Calculated properties

Task: estimate the DFT-r2SCAN result for tetragonal B1 Co1 In1 Rh2 in P4/mmm, No. 123.
Answer: unit cell volume 66.40 Å³ and number of formula units Z 1

Task: estimate the DFT (LDA) result for zinc-blende BeTe.
Answer: unit cell volume 172.8 Å³ and number of formula units Z 4

Task: estimate the DFT-PBE result for orthorhombic Mg2 O4 Sn1 in Pbam, No. 55.
Answer: unit cell volume (Z = 2) 161.0 Å³

Task: estimate the DFT-HSE06 result for monoclinic C$_{4}$H$_{14}$F$_{2}$CoN$_{2}$O$_{6}$ in P2$_{1}$/c, No. 14.
Answer: unit cell volume 508.7 Å³ and number of formula units Z 2

Task: estimate the r2SCAN+rVV10 result for monoclinic Ga1 Sb1 Se1 in Cm, No. 8.
Answer: unit cell volume (12 atoms) 352.5 Å³

Task: estimate the DFT-r2SCAN result for cubic Hf1 Mo4 Nb1 in F$\bar{4}$3m, No. 216.
Answer: unit cell volume (Z = 4) 420.2 Å³ and volume per atom 17.51 Å³

Task: estimate the LAK result for tetragonal La2 O2 Te1 in I4/mmm, No. 139.
Answer: unit cell volume (10 atoms) 233.4 Å³

Q: What does DFT-r2SCAN give for orthorhombic Hg3 K2 S4 in Ibam, No. 72?
A: The unit cell volume is 967.3 Å³ and the number of formula units Z is 4.

Task: estimate the DFT-r2SCAN result for tetragonal Ag1 Cu1 Nb1 in P4/nmm, No. 129.
Answer: unit cell volume (12 atoms) 187.4 Å³ and volume per atom 15.62 Å³

Q: What does DFT-r2SCAN give for cubic Mg6 N1 Si2 in Fm$\bar{3}$m, No. 225?
A: The unit cell volume is 605.5 Å³ and the number of formula units Z is 4.

Task: estimate the DFT (LDA) result for Re4SeTe7 in P3m1.
Answer: unit cell volume 288.1 Å³, number of atoms in the cell 12 and volume per atom 24.01 Å³

Q: What does AM05 give for trigonal Cu2 Pt1 in P$\bar{3}$m1, No. 164?
A: The unit cell volume (Z = 1) is 38.20 Å³ and the volume per atom is 12.73 Å³.

Q: What does DFT-PBEsol give for Ag4GeSiSb4 in Amm2?
A: The unit cell volume is 461.5 Å³ and the number of atoms in the cell is 20.

Task: estimate the DFT-PBEsol result for tetragonal C1 N2 Nb2 Ti1 in I4mm, No. 107.
Answer: unit cell volume 124.0 Å³ and number of formula units Z 2

Q: What does DFT-r2SCAN give for tetragonal Lu2 Mo1 O5 in I4/m, No. 87?
A: The unit cell volume is 403.8 Å³ and the number of atoms in the cell is 32.

Q: What does r2SCAN+rVV10 give for hexagonal YFeO$_{3}$ in P6$_{3}$/mmc, No. 194?
A: The unit cell volume (Z = 2) is 124.4 Å³.